Cr2 Se4 Tl1 (space group P2/m, #10) by r2SCAN+rVV10 → sizes of spin moments (with spin-orbit coupling, Cr) 2.82 μB, sizes of spin moments (with spin-orbit coupling, Se) 0.18 μB, net spin moment (with spin-orbit coupling) 5.22 μB per formula unit